First-principles data

Crystal; Theory; Remark; Static relative permittivity ε_r
Te75Si14As11 glass; DFT (r2SCAN); a learned potential made the glass; 21.556
GeO2-ZrO2-La2O3 glass (28.2 mol% ZrO2 and 13 mol% La2O3, balance GeO2); DFT (r2SCAN); a learned potential made the glass; 14.795
S61Ge19Se13Sb7 glass; DFT (r2SCAN); a learned potential made the glass; 7.67
Se52Si48 glass; DFT (r2SCAN); a learned potential made the glass; 7.904
As0.4Se0.6 glass; DFT (r2SCAN); a learned potential made the glass; 10.766
amorphous Si91Ba9 oxide; DFT (r2SCAN); a learned potential made the glass; 4.894
B2O3-SiO2-Al2O3 glass (37.4 mol% SiO2 and 16.3 mol% Al2O3, balance B2O3); DFT (r2SCAN); a learned potential made the glass; 4.315
SiO2-ZnO-Y2O3-Na2O glass (25.3 mol% ZnO, 6 mol% Y2O3 and 3.8 mol% Na2O, balance SiO2); DFT (r2SCAN); a learned potential made the glass; 7.035
Al2O3-La2O3 glass (40 mol% La2O3, balance Al2O3); DFT (r2SCAN); a learned potential made the glass; 14.081
Se51Sb23As17P9 glass; DFT (r2SCAN); a learned potential made the glass; 20.419
As0.5Te0.4Se0.1 glass; DFT (r2SCAN); a learned potential made the glass; 22.062
B59N41 glass (density 3.317 g/cm³); DFT (r2SCAN); a learned potential made the glass; 10.569
Si0.67La0.33O0.65N0.79 glass; DFT (r2SCAN); a learned potential made the glass; 13.507
amorphous Ta57Nb43 oxide; DFT (r2SCAN); a learned potential made the glass; 20.559
Si0.93Zr0.07O0.18N1.21 glass; DFT (r2SCAN); a learned potential made the glass; 8.71
ZnO-SnO2-MgO glass (39 mol% SnO2 and 21 mol% MgO, balance ZnO); DFT (r2SCAN); a learned potential made the glass; 13.249
Si0.69N0.16H0.15 glass (density 2.211 g/cm³); DFT (r2SCAN); a learned potential made the glass; 13.609
Se44Ge36As20 glass; DFT (r2SCAN); a learned potential made the glass; 14.806
SiO2-B2O3-MgO glass (20.5 mol% B2O3 and 16.9 mol% MgO, balance SiO2); DFT (r2SCAN); a learned potential made the glass; 4.701
HfO2-Al2O3-ZrO2 glass (39.5 mol% ZrO2 and 19.8 mol% Al2O3, balance HfO2); DFT (r2SCAN); a learned potential made the glass; 16.578
amorphous As45Ge19Se36; DFT (r2SCAN); a learned potential made the glass; 12.293
Se43S30As27 glass; DFT (r2SCAN); a learned potential made the glass; 8.240
amorphous Hf50Lu30La12Si8 oxide; DFT (r2SCAN); a learned potential made the glass; 16.587
Se72Ge18Sn10 glass; DFT (r2SCAN); a learned potential made the glass; 10.024